Calculated properties

formula, space group, case, method, result
CaVxFe1−xO3 (x = 0.25), "Pnma, No. 62", random-alloy phase, r2SCAN+U, mean separation between nearest-neighbor vanadium and oxygen atoms 1.90 Å; mean separation between nearest-neighbor iron and oxygen atoms 1.96 Å
LaScxRh1−xO3 (x = 0.5), "Pnma, No. 62", random-alloy phase, r2SCAN meta-GGA, mean separation between nearest-neighbor scandium and oxygen atoms 2.08 Å; mean separation between nearest-neighbor rhodium and oxygen atoms 2.06 Å
LuxBi1−xVO4 (x = 0.375), "I4_1/amd, No. 141", random-alloy phase, r2SCAN meta-GGA, mean separation between nearest-neighbor lutetium and oxygen atoms 2.35 Å; mean separation between nearest-neighbor bismuth and oxygen atoms 2.43 Å
V3Ge0.5Al0.5, "Pm-3n, No. 223", random-alloy phase, r2SCAN meta-GGA, mean separation between nearest-neighbor vanadium and germanium atoms 2.67 Å; mean separation between nearest-neighbor vanadium and aluminum atoms 2.68 Å